{"formula": "O₆Pb₂Ti", "sg": "#136", "case": "wavelength: 450, thickness: 1000, diameter: 30, bias: 2, gap: HSE06, bands: semilocal", "xc": "HSE06, with r2SCAN's spin-orbit correction", "calculated photodiode band gap [eV]": 2.41}